DFT results

Compound	Symmetry	Functional	Result
Mg2Cd4S3Se3	P3m1, No. 156	PBEsol	volume of the unit cell 308.2 Å³; number of formula units Z 1
Ba2AuO2Cl	R-3m, No. 166	HISS	volume of the unit cell (hexagonal axes, 18 atoms) 464.3 Å³
zinc-blende ZnS	-	PET-OMat-S (machine-learned potential)	volume of the unit cell 161.6 Å³; number of atoms in the cell 8
Zr2S	P6_3/mmc, No. 194	OFR2	volume of the unit cell 120.2 Å³; number of atoms in the cell 6
Ba3PtAu2As3	R32, No. 155	HSE12	volume of the unit cell (hexagonal axes, Z = 3) 728.9 Å³
ZrRh8Sb2	Immm, No. 71	PET-OMAD-S (machine-learned potential)	volume of the unit cell 348.0 Å³; number of atoms in the cell 22
Fe3Co2Mn	P4/mmm, No. 123	PBE	volume of the unit cell 68.41 Å³; number of formula units Z 1; volume per atom 11.40 Å³
TaIrCo4	F-43m, No. 216	optB88-vdW	volume of the unit cell (24 atoms) 294.8 Å³
ZnAl2O4 spinel	Fd-3m, No. 227	r2SCAN, at 300 K with vibrations	volume of the unit cell 533.1 Å³; number of atoms in the cell 56
BiTaS2	R-3m, No. 166	PBE	volume of the unit cell (hexagonal axes) 245.5 Å³; number of atoms in the cell 12
Si	Ia-3, No. 206	spline MEAM (force field)	volume of the unit cell 275.4 Å³; number of atoms in the cell 16
BeHg3STe3	R3m	PBEsol	volume of the unit cell (hexagonal axes, 24 atoms) 697.5 Å³; volume per atom 29.06 Å³
diamond cubic Sn	-	PBE	volume of the unit cell (8 atoms) 298.0 Å³; volume per atom 37.24 Å³
MgZn2GaN3	R3m, No. 160	r2SCAN	volume of the unit cell (hexagonal axes) 246.3 Å³; number of formula units Z 3; volume per atom 11.73 Å³
ThMnSi	Pnma, No. 62	SCAN	volume of the unit cell (12 atoms) 241.9 Å³
CsIn3Bi	P4/nmm, No. 129	r2SCAN+rVV10	volume of the unit cell (Z = 2) 339.9 Å³